DFT results

PET-OMat-S (machine-learned potential) predicts that the (100) surface of SnPb3Se2Te2 (space group C2/m) (14.4 Å film) has a γ_surf of 0.24 J/m².
DFT-PBEsol predicts that osarsite (OsAsS) has an atomic volume of 16.1 Å³/atom.
DFT (LDA) gives Cu2CoTi (space group P4mm, tetragonal) (remark: doubtful) an electronic density of states near the Fermi level (within about 0.2 eV) of 0.534 states/eV per atom.
DFT-r2SCAN gives SnZnSr (space group P6_3/mmc, hexagonal) a ρ of 5.33 g/cm^3, an energy relative to the most stable decomposition products of -49 meV/atom, a cohesive energy (E_coh) of 2.80 eV atom⁻¹ and a DOS at EF of 0.13 per eV per atom.
DFT-PBEsol predicts that CuPAsI (space group Pmm2, orthorhombic) has an electronic density of states near the Fermi level (within about 0.2 eV) of 0.377 states/eV per atom and a Fermi-surface average of vF of 7.099 10⁵ m/s.
DFT-r2SCAN gives Ru5Ti4Sb2 (space group P3m1, trigonal) an atomic volume of 16.0 Å³/atom.
DFT-r2SCAN predicts that BiAuBa (space group P6_3/mmc, hexagonal) has a net spin moment of 0.00 μB per atom.
DFT-r2SCAN gives OsVLu (space group Imma, orthorhombic) a ρ of 13.38 g/cm^3, a cohesive energy (E_coh) of 6.05 eV atom⁻¹ and a DOS at EF of 0.725 per eV per atom.